First-principles data

formula	symmetry	method	M_tot per f.u. [μB]
Ba3HfO5	P4/mmm	DFT (r2SCAN)	0.00